the study of adsorption in HSE06 (starting from r²SCAN's structures) run on Zr2GePS2 (space group P-4m2), (001) surface finished: H adsorption energy (HSE06) = 0.81 eV, adsorption energy E_ads of CO calculated with the HSE06 hybrid functional = -0.26 eV, HSE06 adsorption energy difference E_ads(H) − E_ads(CO) = 1.07 eV
the study of adsorption in HSE06 (starting from r²SCAN's structures) run on HfW2N(001) (space group P4/nmm) finished: H adsorption energy (HSE06) = 0.409 eV
the study of adsorption in HSE06 (starting from r²SCAN+rVV10's structures) run on scheelite-type HfGeO4(001) finished: H adsorption energy (HSE06) = 0.75 eV